r²SCAN gives the 121Sb Mössbauer spectrum of CoIrSb6 [C2/m] an average isomer shift relative to InSb of -0.35 mm/s.
r²SCAN+rVV10 gives the 121Sb Mössbauer resonance in LaSb3Te6 [#11] an average isomer shift relative to InSb of -5.94 mm/s.